Computed values

According to r²SCAN, RbCo2Se3 [Cmcm, No. 63] has a phonon entropy at 50 K of 48.6 J/(mol K), a phonon entropy at 100 K of 108.0 J/(mol K), a phonon entropy at 200 K of 192.0 J/(mol K), a phonon entropy at 298 K of 247.8 J/(mol K), a phonon entropy at 600 K of 349.2 J/(mol K) and a phonon entropy at 1000 K of 425.4 J/(mol K).